DFT results

Calculations on Au4AgGa (Cmmm) with MACE-MPA-0 (machine-learned potential) yield a unit-cell volume of 215.7 Å³ and a number of atoms in the cell of 12.
With r2SCAN, we obtain for MnCo2AuN (P4/mmm) a unit-cell volume (5 atoms) of 58.35 Å³ and a volume per atom of 11.67 Å³.
With r2SCAN+D3(BJ), we obtain for antifluorite Li2Te a unit-cell volume of 269.4 Å³ and a number of atoms in the cell of 12.
With r2SCAN, we obtain for Cs2VAs2 (Ibam) a unit-cell volume (Z = 4) of 729.0 Å³.
With r2SCAN-L, we obtain for ScAgO2 (P63/mmc) a unit-cell volume of 111.1 Å³, a number of atoms in the cell of 8 and a volume per atom of 13.89 Å³.
With PET-OMAD-S+D3(BJ) (machine-learned potential), we obtain for kesterite Cu2ZnSnS4 a unit-cell volume (Z = 2) of 300.7 Å³ and a volume per atom of 18.80 Å³.
Calculations on AgInSn3 (C2/m) with r2SCAN yield a unit-cell volume of 525.7 Å³ and a number of formula units Z of 4.
With r2SCAN, we obtain for Ni5CuSbSe2 (I-4m2) a unit-cell volume (Z = 2) of 265.7 Å³.
With PBE, we obtain for Mn2FeNiP2 (Pmc21) a unit-cell volume of 136.9 Å³ and a number of formula units Z of 2.
Calculations on NdTaO4 (P2/c) with r2SCAN yield a unit-cell volume (Z = 2) of 159.0 Å³.
With r2SCAN, we obtain for V2(CN2)N2 (C2/m) a unit-cell volume of 155.7 Å³ and a number of formula units Z of 2.
With rev-vdW-DF2, we obtain for Ge2Sc2O5 (P-3m1) a unit-cell volume (9 atoms) of 117.8 Å³ and a volume per atom of 13.09 Å³.
With PBEsol, we obtain for HfZnGa (P63/mmc) a unit-cell volume (6 atoms) of 97.81 Å³.
With PBE, we obtain for TaNi4 (I4/m) a unit-cell volume of 121.2 Å³ and a number of atoms in the cell of 10.
Calculations on Pr2H4S (R-3m) with r2SCAN yield a unit-cell volume (hexagonal axes) of 294.4 Å³ and a number of formula units Z of 3.
Calculations on Na2MnRhP2 (P4/nmm) with r2SCAN yield a unit-cell volume (Z = 2) of 217.4 Å³ and a volume per atom of 18.12 Å³.